First-principles data

| compound | symmetry | method | remark | result |
|---|---|---|---|---|
| MgMoO6RaSr | F-43m, no. 216 | HSE06 | - | volume of the conventional unit cell 522.2 Å³; number of formula units Z 4; volume per atom 13.05 Å³ |
| thallium calcium chloride | Pm-3m, no. 221 | r2SCAN | - | unit cell volume 151.9 Å³; number of formula units Z 1 |
| yttrium diselenide | P-1, no. 2 | r²SCAN+D3(BJ)-ATM | - | unit-cell volume (6 atoms) 157.5 Å³ |
| face-centered cubic molybdenum | - | LDA | - | conventional cell volume (4 atoms) 60.81 Å³ |
| uranium diantimonide | P4/nmm, no. 129 | r2SCAN | - | volume of the unit cell (Z = 2) 167.8 Å³ |
| Ag3Al4Zn5 | Cm, no. 8 | SevenNet-l3i5 (machine-learned potential) | - | volume of the conventional unit cell (Z = 2) 394.7 Å³; volume per atom 16.45 Å³ |
| Mg2PdSb | Fm-3m, no. 225 | PBEsol | - | conventional cell volume 305.6 Å³; number of formula units Z 4 |
| CHfN3Nb3 | Pm-3m, no. 221 | HSE03 | - | unit cell volume 87.36 Å³; number of formula units Z 1; volume per atom 10.92 Å³ |
| silver antimony diselenide | R-3m, no. 166 | r2SCAN | - | conventional cell volume (hexagonal axes, 12 atoms) 286.2 Å³ |
| CoPdSn | P4/nmm, no. 129 | r2SCAN | doubtful | unit-cell volume (Z = 2) 99.19 Å³ |
| CuEuFS | P4/nmm, no. 129 | PET-OMat-S (machine-learned potential) | - | volume of the unit cell 132.9 Å³; number of formula units Z 2 |
| AgCuSn | F-43m, no. 216 | PBEsol | - | unit cell volume 224.2 Å³; number of atoms in the cell 12 |
| Co4MoNb | C2/m, no. 12 | PBEsol | - | cell volume V 145.4 Å³; number of atoms in the cell 12; volume per atom 12.12 Å³ |
| elemental silicon | - | SCAN | - | volume of the unit cell (8 atoms) 160.4 Å³ |
| BPN2 | Pmn21 | HSE06 | - | unit cell volume (8 atoms) 73.04 Å³ |
| cadmium monosulfide | P4/nmm, no. 129 | r²SCAN+rVV10 | - | unit cell volume (Z = 2) 86.60 Å³ |
| SnPt4S3Se7 | P3m1 | r²SCAN+D3(BJ) | - | conventional cell volume (15 atoms) 317.9 Å³ |
| Ba2MgAl7 | P-4m2 | PBEsol | - | unit cell volume (Z = 1) 236.2 Å³ |
| CaMgTi2O6 | Imm2 | PBE | - | volume of the conventional unit cell 220.7 Å³; number of atoms in the cell 20; volume per atom 11.03 Å³ |
| CsGeI6Sb | P312, no. 149 | HSE06 | - | cell volume V (9 atoms) 458.7 Å³ |
| Bi4CaMgMn2 | Pmm2, no. 25 | PBEsol | - | unit cell volume 199.3 Å³; number of formula units Z 1; volume per atom 24.91 Å³ |
| BeHgS3Te2Zn3 | Cm, no. 8 | r2SCAN | - | unit-cell volume 456.8 Å³; number of formula units Z 2 |
| BiIn2Sb | I-42d, no. 122 | PBEsol | - | unit cell volume (16 atoms) 579.7 Å³; volume per atom 36.23 Å³ |
| N2Zr3 | R-3c, no. 167 | r²SCAN+rVV10 | - | unit cell volume (hexagonal axes) 431.1 Å³; number of formula units Z 6 |
| lanthanum sesquioxide | Pnma, no. 62 | PBEsol | - | unit-cell volume (20 atoms) 308.4 Å³ |
| MgScZr4 | Cmmm, no. 65 | r2SCAN | - | unit cell volume (12 atoms) 280.7 Å³ |
| As4Ba3 | Fdd2, no. 43 | r²SCAN+rVV10 | - | cell volume (56 atoms) 1832 Å³ |
| GdO6Ti2Tl | Pmn2_1, no. 31 | r2SCAN | - | cell volume 240.8 Å³; number of formula units Z 2 |
| K2InNpBr6 | P21/c | r²SCAN+U | - | volume of the conventional unit cell (20 atoms) 745.6 Å³ |
| Dy5Lu3Ir2Al2 | F-43m | r2SCAN | - | volume of the unit cell (Z = 8) 2371 Å³ |
| Ba3CrO9Ta2 | P-3m1, no. 164 | PBEsol | - | conventional cell volume 194.8 Å³; number of atoms in the cell 15 |
| AsF5Fr2O | I4mm, no. 107 | r2SCAN | - | cell volume (18 atoms) 392.0 Å³ |